Compound & Space group & Functional & Quadrupole coupling size (Ge) [MHz] & Highest NQR line (Ge) [MHz] \\
\hline
La$_3$RhIn$_3$Ge$_2$ & P$\bar{6}$2m & DFT-r2SCAN & 61.0 & 10.2 \\